A nearest-neighbor N(O)–Si(Hf) pair in monoclinic hafnium dioxide (P2_1/c) was studied in DFT (r2SCAN) (remark: the host may rearrange around N_O(+3)), where its pair binding energy for (N(O)–Si(Hf))^+3 from N(O)^+3 + Si(Hf)^0 (positive = bound) equals 2.67 eV.